First-principles data

| Compound | Method | Unit-cell volume (Z = 1) [Å³] |
|---|---|---|
| B2 CuPd | rev-vdW-DF2 | 26.76 |